Computed values

[r²SCAN] hcp Ru (space group No. 194), V(Ru)-mediated Al(Ru) diffusion: migration barrier for 3D diffusion = 2.11 eV, energy of the highest saddle point for an impurity jump = 0.89 eV, activation energy for diffusion = 4.76 eV, energy required to form a vacancy = 2.89 eV, solute–vacancy binding energy Eb (Eb > 0 for attraction) = 0.24 eV
[r²SCAN] Ti4CrIr3 (space group P4/mmm): plasma frequency = 3.95 eV, Fermi-surface rms average of vF = 3.34 ×10⁵ m/s, interconnect figure of merit ρλ = 11.2 ×10⁻¹⁶ Ω m², smallest principal plasma frequency = 2.29 eV, maximum plasma frequency = 4.56 eV, ρ × λ (best axis) = 8.53 ×10⁻¹⁶ Ω m²
[r2SCAN+rVV10] tetragonal Rb2BaSnTe4 (space group No. 121): me* in the ab plane = 0.46 m_e, c-axis electron effective mass = 0.37 m_e
[derived from HSE06, and from the Bethe-Salpeter equation (on r2SCAN's bands, from G0W0's gap), with any spin-orbit correction] monoclinic SiO(SeO3) (space group No. 4): excitation energy of the lowest optically active exciton, including any spin-orbit correction = 5.24 eV
[r2SCAN+rVV10] AgSeS2O8 (space group C2/m): conduction-band effective mass = 7.60 m_e
[r2SCAN+rVV10] Sr2GeSb2 (space group P21/c): energy offset between the first and second valence bands = 0.05 eV
[r2SCAN+rVV10] monoclinic Sr3B2Se6 (space group No. 15), at 600 kelvin: frequency at which the normalised accumulated lattice thermal conductivity reaches 50% = 36 cm⁻¹, frequency at which the normalised accumulated lattice thermal conductivity reaches 90% = 81 cm⁻¹
[r²SCAN] monoclinic InVSe3 (space group No. 11): indium 5s occupation number per atom = 1.1, occupied In 5s band centre relative to the VBM = -6.42 eV, indium 5p occupation number per atom = 1.5, vanadium 3d occupation number per atom = 3.7, occupied V 3d band centre relative to the VBM = -1.60 eV, selenium 4p occupation number per atom = 4.5